Simulation summary

| Formula | Space group | Functional | Resistivity times mean free path along worst axis [×10⁻¹⁶ Ω m²] |
|---|---|---|---|
| YMg11Pd | C2/m | r2SCAN meta-GGA | 16.3 |